First-principles data

Task: estimate the r2SCAN+rVV10 result for cesium titanium iodide (space group Fm-3m).
Answer: volumetric mass density 4.79 g/cm^3, energy relative to competing phases -60 meV/atom and cohesive energy (E_coh) 3.02 eV/atom

Q: What does hybrid DFT (HSE06) give for LuBi2O4Cl (space group P4/mmm)?
A: The calculated energy gap is 2.45 eV.

Task: estimate the MS2 result for Al2PSb (space group P3m1) (uniaxial [11-20] strain of -1%).
Answer: calculated min. direct gap 0.808 eV

Measurements on TeO2 (P41212) find a density of 5990 kg/m³ (tetragonal 422) and a cohesive energy of 241.8 kcal/mol.
Task: estimate the r2SCAN+rVV10 result for paratellurite (tellurium dioxide).
Answer: volumetric mass density 6.06 g/cm^3, energy relative to competing phases -64 meV/atom and cohesive energy (E_coh) 3.85 eV/atom